compound; symmetry; functional; v_L (polycrystal) [km/s]; v_t (polycrystal) [km/s]; θ_D from the elastic constants C_ij [K]
LaScP2O2N4; C2/c; r2SCAN, from the elastic constants; 7.95; 4.54; 651